[DFT-r2SCAN] hexagonal strontium monoaluminate in P63: mean coefficient of linear thermal expansion at 100 K = 2.4 10⁻⁶/K, mean coefficient of linear thermal expansion at 200 K = 4.3 10⁻⁶/K, mean coefficient of linear thermal expansion at room temperature = 5.5 10⁻⁶/K, mean coefficient of linear thermal expansion at 400 K = 6.2 10⁻⁶/K, mean coefficient of linear thermal expansion at 500 K = 6.7 10⁻⁶/K, mean coefficient of linear thermal expansion at 700 K = 7.1 10⁻⁶/K
[DFT-r2SCAN] Zr4N in Cmce: mean coefficient of linear thermal expansion at 1000 K = 5.6 10⁻⁶/K, mean coefficient of linear thermal expansion at 1300 K = 5.6 10⁻⁶/K
[DFT-r2SCAN] Heusler Ru2MnGe: mean coefficient of linear thermal expansion at 1000 K = 9.2 10⁻⁶/K, mean coefficient of linear thermal expansion at 1300 K = 9.3 10⁻⁶/K
[DFT-r2SCAN] CrNb4S8 in P63/mmc: mean coefficient of linear thermal expansion at 1000 K = 10.3 10⁻⁶/K